DFT results

Task: estimate the HSE06 result for monoclinic C12H14O2S (P2_1).
Answer: calculated band-gap energy 3.54 eV

Q: What does HSE06 give for Ba3Pu2O7 (I4/mmm)?
A: The calculated band-gap energy is 3.54 eV.

Task: estimate the HSE06 result for Sc6SbAs3Se2 (C2).
Answer: calculated band-gap energy 0.00 eV

Task: estimate the HSEsol result for an orthorhombic As3 Ga1 In2(1 1 0) slab (C222_1) (t_film = 11.3 Å).
Answer: calculated band-gap energy 1.23 eV

Q: What does r²SCAN give for tetragonal Al12 Fe1 Hf3 (P4/mmm)?
A: The calculated band-gap energy is 0.00 eV.

Q: What does HSE06 give for monoclinic As4 Ca2 Ce1 Zr1 (P2/m)?
A: The calculated band-gap energy is 0.30 eV.

Task: estimate the r²SCAN+rVV10 result for hexagonal Bi1 Na1 Rb2 (P6_3/mmc).
Answer: calculated band-gap energy 0.29 eV

Q: What does HSE06 give for monoclinic Br2 F1 Ge1 Rb1 (P2_1/m)?
A: The calculated band-gap energy is 4.41 eV.

Task: estimate the HSE06 result for a random solid solution of Cu2ZnSn0.375Ge0.625S4 (Pmn2_1).
Answer: calculated band-gap energy 1.54 eV

Task: estimate the HSE06 result for triclinic Ca3 Co2 O12 Te2 (P1).
Answer: calculated band-gap energy 2.91 eV

Task: estimate the HSE06 result for orthorhombic S1 Sn3 (Pmm2).
Answer: calculated band-gap energy 0.00 eV

Q: What does HSE06 give for Pb4Cd2O4BrCl3 (P1) (+0.75% biaxial strain in the (010) plane)?
A: The calculated band-gap energy is 3.25 eV.

Task: estimate the HSE06 result for tetragonal ordered HgBeS1.5Te0.5 (P4mm).
Answer: calculated band-gap energy 0.00 eV

Task: estimate the HSE06 result for Li3SbS4 (I-42m).
Answer: calculated band-gap energy 3.33 eV

Task: estimate the HSE06 result for tetragonal Au1 F6 Ta1 (P4_2/mcm) (with the lattice vectors of AgTaF6).
Answer: calculated band-gap energy 3.69 eV

Q: What does HSE06 give for rhombohedral Au1 La1 O2 (R-3m)?
A: The calculated band-gap energy is 3.78 eV.